Task: estimate the r²SCAN result for Cs2AmO4 (I4/mmm).
Answer: cell volume (14 atoms) 286.2 Å³

Q: What does r²SCAN give for CrMnB2 (Amm2)?
A: The cell volume (Z = 2) is 66.96 Å³.

Q: What does PET-OMAD-S (machine-learned potential) give for Se (Pm-3m)?
A: The cell volume (1 atom) is 21.60 Å³.

Q: What does PBE give for Fe4Ni3 (C2/m)?
A: The cell volume is 159.9 Å³ and the number of formula units Z is 2.

Q: What does r²SCAN give for Mn2VGa (P4/mmm)?
A: The cell volume (Z = 1) is 55.44 Å³.

Task: estimate the r²SCAN result for MnFeAs (Cmc2_1).
Answer: cell volume 177.0 Å³ and number of formula units Z 4

Task: estimate the r²SCAN result for SrNi12B6 (R-3m).
Answer: cell volume (hexagonal axes, 57 atoms) 578.0 Å³ and volume per atom 10.14 Å³

Task: estimate the PBEsol result for La4AlPt3Ge4 (C2).
Answer: cell volume 542.7 Å³ and number of atoms in the cell 24